Computed values

Q: What does r2SCAN give for Ag$_2$CuSbS$_4$ (I$\bar{4}$)?
A: The G-modulus is 16 GPa and the Young's modulus is 43.6 GPa.